Calculated properties

r2SCAN predicts that Ba4Al5 [P63/mmc] has a mean coefficient of linear thermal expansion at 100 K of 12.9 ppm/K, a mean coefficient of linear thermal expansion at 200 K of 16.2 ppm/K, a mean coefficient of linear thermal expansion at 300 K of 17.0 ppm/K, a mean coefficient of linear thermal expansion at 400 K of 17.4 ppm/K, a mean coefficient of linear thermal expansion at 500 K of 17.5 ppm/K and a mean coefficient of linear thermal expansion at 700 K of 17.6 ppm/K.
r2SCAN gives MnP-type ZrTe [Pnma] a mean coefficient of linear thermal expansion at 1000 K of 10.6 ppm/K.